{"compound": "tetragonal La2RhNiB2N2", "space_group": "#115", "method": "HSE12", "unit-cell volume (Z = 1) [Å³]": 106.3}
{"compound": "rhombohedral Ti2Ag2C", "space_group": "#166", "method": "PBEsol", "cell volume V (hexagonal axes) [Å³]": 215.9, "number of atoms in the cell": 15, "volume per atom [Å³]": 14.39}
{"compound": "V-phase Sc2AlSi2", "method": "r2SCAN", "conventional cell volume [Å³]": 173.3, "number of formula units Z": 2}
{"compound": "half-Heusler TiNiGe", "method": "PBEsol", "unit cell volume (12 atoms) [Å³]": 174.8}
{"compound": "alpha-calcium silicon nitride", "method": "LDA", "unit cell volume (64 atoms) [Å³]": 745.6}
{"compound": "trigonal K2Sc6S9", "space_group": "#162", "method": "r2SCAN", "unit cell volume (Z = 2) [Å³]": 765.3}
{"compound": "monoclinic SnGeSb2Te5", "space_group": "#8", "method": "r2SCAN", "unit cell volume (18 atoms) [Å³]": 594.8, "volume per atom [Å³]": 33.04}
{"compound": "tetragonal CsMn4P3", "space_group": "#123", "method": "r2SCAN+rVV10", "conventional cell volume (8 atoms) [Å³]": 168.0, "volume per atom [Å³]": 21.00}
{"compound": "hexagonal ZrV2C", "space_group": "#194", "method": "HSE12s+SOC", "unit-cell volume (8 atoms) [Å³]": 107.6}
{"compound": "orthorhombic InAl2P2Sb", "space_group": "#44", "method": "HSE06", "unit cell volume (Z = 2) [Å³]": 297.1}
{"compound": "orthorhombic V3C", "space_group": "#63", "method": "r2SCAN", "unit-cell volume [Å³]": 171.5, "number of atoms in the cell": 16}
{"compound": "triclinic CaAs2P", "space_group": "#2", "method": "r2SCAN", "cell volume V (8 atoms) [Å³]": 179.4}
{"compound": "monoclinic Ta3N4", "space_group": "#15", "method": "r2SCAN", "cell volume V (112 atoms) [Å³]": 1154}
{"compound": "cubic ordered Zn0.75Cd0.25Se", "space_group": "#215", "method": "PET-OMAD-S (machine-learned potential)", "volume of the conventional unit cell [Å³]": 190.0, "number of atoms in the cell": 8}
{"compound": "orthorhombic FeInSi2", "space_group": "#63", "method": "r2SCAN", "volume of the conventional unit cell [Å³]": 236.3, "number of formula units Z": 4, "volume per atom [Å³]": 14.77}
{"compound": "ScRh3", "space_group": "P63/mmc", "method": "OFR2", "cell volume [Å³]": 117.6, "number of formula units Z": 2}
{"compound": "tetragonal aluminium tetraoxycarbide", "space_group": "#82", "method": "PBEsol", "unit-cell volume (18 atoms) [Å³]": 211.7}
{"compound": "Ni", "space_group": "Fm-3m", "method": "PBE", "cell volume [Å³]": 43.38, "number of atoms in the cell": 4, "volume per atom [Å³]": 10.84}
{"compound": "tetragonal Ni2TlSe2", "space_group": "#139", "method": "PBEsol", "unit cell volume (10 atoms) [Å³]": 190.8, "volume per atom [Å³]": 19.08}
{"compound": "tetragonal ErCr2Ga2", "space_group": "#139", "method": "PBEsol", "cell volume (Z = 2) [Å³]": 165.8}
{"compound": "monoclinic In3AlN4", "space_group": "#8", "method": "r2SCAN", "volume of the unit cell [Å³]": 226.7, "number of formula units Z": 2}
{"compound": "MgIr2In2", "space_group": "Immm", "method": "r2SCAN", "unit cell volume [Å³]": 181.4, "number of formula units Z": 2}
{"compound": "tetragonal CdBe4S2Se3", "space_group": "#119", "method": "HSE06", "cell volume [Å³]": 356.5, "number of formula units Z": 2, "volume per atom [Å³]": 17.83}
{"compound": "MgScPtSi", "space_group": "P63mc", "method": "PBEsol", "unit cell volume [Å³]": 138.4, "number of formula units Z": 2, "volume per atom [Å³]": 17.30}
{"compound": "rhombohedral CuCrTe2", "space_group": "#166", "method": "PBEsol", "unit cell volume (hexagonal axes) [Å³]": 312.6, "number of formula units Z": 3}
{"compound": "tetragonal Au4In2SnBi3Sb2", "space_group": "#121", "method": "PBEsol", "volume of the unit cell [Å³]": 623.2, "number of formula units Z": 2}
{"compound": "triclinic RbGaF3", "space_group": "#2", "method": "r2SCAN", "volume of the unit cell (Z = 2) [Å³]": 188.5}
{"compound": "rhombohedral Cd2SeTe", "space_group": "#160", "method": "PBE", "conventional cell volume (hexagonal axes) [Å³]": 391.8, "number of formula units Z": 3}
{"compound": "tetragonal NaGaSe2", "space_group": "#122", "method": "TM", "volume of the conventional unit cell [Å³]": 406.0, "number of atoms in the cell": 16}
{"compound": "pyrochlore Sn2Ta2O7", "method": "HSE06+D3", "volume of the conventional unit cell (Z = 8) [Å³]": 1176}
{"compound": "hexagonal Ca2EuPt3P3", "space_group": "#189", "method": "r2SCAN+rVV10", "unit cell volume [Å³]": 179.2, "number of formula units Z": 1}
{"compound": "LiLaMgIrO6", "space_group": "R3", "method": "r2SCAN", "volume of the unit cell (hexagonal axes, 30 atoms) [Å³]": 347.1}